antiperovskite Ba3SnO / Boltzmann transport at a constant relaxation time (r²SCAN's bands fitted to HSE06's, with spin-orbit coupling) / complexity factor with 10²⁰ holes per cm³ at 300 K 2.0